Calculated properties

[r2SCAN] Ru₂P₂SeS (P-1), P-1 ordering, 64% unlike pairs: energy relative to the P-1 ordering with 36% unlike pairs = 2.625 meV/atom